Computed values

PET-OMAD-S (machine-learned potential) predicts that WAs (space group Cmcm) ((001)-plane biaxial strain: -3%) has a mean atomic volume of 15.2 Å^3/atom. Meep, on r2SCAN+D4 predicts that Li6SbTe2 (space group P-3m1) has a wire-grid polarisation extinction ratio for 248 nm light of 46.1 dB and a WGP transmittance at 248 nm of 32 %. r2SCAN meta-GGA predicts that Ba2Bi2O5 (space group P21/c) (at 300 kelvin) has a median mean free path of heat-carrying phonons of 5.3 nm, a κ-weighted median phonon speed of 1.8 km s⁻¹ and a κ-weighted median phonon relaxation time of 3.5 ps. r2SCAN+rVV10 with HSE06 band edges predicts that Ti3AlC2(0001) (P63/mmc)/Li2Se(111) (Fm-3m) (remark: this method failed a lab check: a barrier's change between two metals on one substrate) has an electron barrier height of 0.36 eV and a hole barrier height of 3.32 eV.